Simulation summary

Crystal	Space group	Method	Result
tetragonal In3GaAs3Sb	P4/mmm, tetragonal	BEEF-vdW	unit-cell volume 201.5 Å³; number of atoms in the cell 8
K2PdF4	P4/mmm	rev-vdW-DF2	unit cell volume 129.6 Å³; number of atoms in the cell 7; volume per atom 18.51 Å³